First-principles data

orthorhombic Co<sub>2</sub>FeNb<sub>3</sub>Ti<sub>6</sub> (Cmmm)
functional: PBEsol+DMFT
γ: 42.90 mJ/(mol K²)

orthorhombic ZnErCsTe<sub>3</sub> (Cmcm)
functional: r2SCAN+rVV10
50 K vibrational entropy: 58.8 J/(mol K)
100 K vibrational entropy: 132.6 J/(mol K)
200 K vibrational entropy: 226.8 J/(mol K)
298 K vibrational entropy: 285.0 J/(mol K)
600 K vibrational entropy: 388.2 J/(mol K)
1000 K vibrational entropy: 464.4 J/(mol K)

scheelite-type ReKO<sub>4</sub>
functional: r²SCAN
isochoric molar heat capacity at 50 K: 38.4 J/(mol K)
isochoric molar heat capacity at 100 K: 68.4 J/(mol K)
isochoric molar heat capacity at 200 K: 98.4 J/(mol K)
isochoric molar heat capacity at 298 K: 113.4 J/(mol K)
isochoric molar heat capacity at 600 K: 135.6 J/(mol K)
isochoric molar heat capacity at 1000 K: 144.0 J/(mol K)
experimental value: heat capacity = 122.55 J/(mol K) (298 K)

orthorhombic Y<sub>3</sub>O<sub>2</sub>F<sub>5</sub> (Pnma)
functional: r²SCAN
50 K vibrational entropy: 12 J/(mol K)
100 K vibrational entropy: 52 J/(mol K)
200 K vibrational entropy: 146 J/(mol K)
298 K vibrational entropy: 223 J/(mol K)
600 K vibrational entropy: 381 J/(mol K)
1000 K vibrational entropy: 505 J/(mol K)

orthorhombic IrNiYb (Imma)
functional: r²SCAN
convex hull distance ΔE<sub>hull</sub>: 0.0 meV per atom
cohesive energy (E<sub>coh</sub>): 5.19 eV/atom
electronic DOS g(E<sub>F</sub>): 1.81 per eV per atom
unrenormalised electronic heat capacity coefficient: 12.81 mJ/(mol K²)
theoretical density: 14.61 g/cm3
SOC-corrected formation energy: -0.625 eV/atom

trigonal In<sub>2</sub>Zn<sub>2</sub>YLa (P-3m1)
functional: r²SCAN
convex hull distance ΔE<sub>hull</sub>: 27 meV per atom
cohesive energy (E<sub>coh</sub>): 3.20 eV/atom
electronic DOS g(E<sub>F</sub>): 0.56 per eV per atom
unrenormalised electronic heat capacity coefficient: 7.86 mJ/(mol K²)
theoretical density: 6.70 g/cm3

K2NiCl4 (P4/mmm)
functional: GGA-PBEsol
softest optical mode frequency at q = 0 (negative if unstable): 83.81 cm^-1
linear CTE α<sub>avg</sub> (300 K): 43.96 ppm/°C
linear thermal expansion coefficient perpendicular to the c axis at 300 K: 35.85 ppm/°C
linear expansion coefficient α<sub>∥c</sub> at 300 K: 60.17 ppm/°C
average Grüneisen parameter at 300 K: 1.375
heat capacity C<sub>p</sub> at 300 K: 173.04 J/(mol K)

CoGe2 (P-62m)
functional: PBEsol+DMFT
γ: 9.129 mJ/(mol K²)

cubic SnAuPdRh (F-43m)
functional: r²SCAN
convex hull distance ΔE<sub>hull</sub>: 56 meV per atom
cohesive energy (E<sub>coh</sub>): 4.35 eV/atom
electronic DOS g(E<sub>F</sub>): 0.55 per eV per atom
unrenormalised electronic heat capacity coefficient: 5.16 mJ/(mol K²)
theoretical density: 13.26 g/cm3
SOC-corrected formation energy: -0.291 eV/atom

Mg3In2Ga4 (C2/c)
functional: r²SCAN
convex hull distance ΔE<sub>hull</sub>: 96 meV per atom
cohesive energy (E<sub>coh</sub>): 2.42 eV/atom
electronic DOS g(E<sub>F</sub>): 0.35 per eV per atom
unrenormalised electronic heat capacity coefficient: 7.47 mJ/(mol K²)
theoretical density: 5.28 g/cm3

monoclinic InMg<sub>5</sub>Sc<sub>4</sub> (C2/m)
functional: r²SCAN
convex hull distance ΔE<sub>hull</sub>: 16 meV per atom
cohesive energy (E<sub>coh</sub>): 2.86 eV/atom
electronic DOS g(E<sub>F</sub>): 0.67 per eV per atom
unrenormalised electronic heat capacity coefficient: 15.9 mJ/(mol K²)
theoretical density: 3.04 g/cm3

GeHfO3 (R3m)
functional: r²SCAN
softest optical mode frequency at q = 0 (negative if unstable): 168.8 cm^-1
linear CTE α<sub>avg</sub> (300 K): 3.717 ppm/°C
average Grüneisen parameter at 300 K: 0.573
heat capacity C<sub>p</sub> at 300 K: 99.55 J/(mol K)
entropy at 298.15 K: 110.80 J/(mol K)

monoclinic Al<sub>3</sub>MnTi<sub>6</sub> (P2<sub>1</sub>/m)
functional: r²SCAN
convex hull distance ΔE<sub>hull</sub>: 62 meV per atom
cohesive energy (E<sub>coh</sub>): 4.50 eV/atom
electronic DOS g(E<sub>F</sub>): 0.68 per eV per atom
unrenormalised electronic heat capacity coefficient: 16.0 mJ/(mol K²)
theoretical density: 4.31 g/cm3

monoclinic NbP<sub>2</sub> (C2/m)
functional: GGA-PBEsol
softest optical mode frequency at q = 0 (negative if unstable): 165.9 cm^-1
linear CTE α<sub>avg</sub> (300 K): 5.189 ppm/°C
average Grüneisen parameter at 300 K: 1.131
heat capacity C<sub>p</sub> at 300 K: 64.23 J/(mol K)
entropy at 298.15 K: 62.58 J/(mol K)

orthorhombic CuSiSO<sub>2</sub> (Pmc2<sub>1</sub>), under 1 GPa pressure
functional: PBEsol+DMFT
γ: 3.520 mJ/(mol K²)

La2Ni4PdAs3 (P-4m2)
functional: r²SCAN
convex hull distance ΔE<sub>hull</sub>: 64 meV per atom
cohesive energy (E<sub>coh</sub>): 4.74 eV/atom
electronic DOS g(E<sub>F</sub>): 0.65 per eV per atom
unrenormalised electronic heat capacity coefficient: 15.3 mJ/(mol K²)
theoretical density: 8.25 g/cm3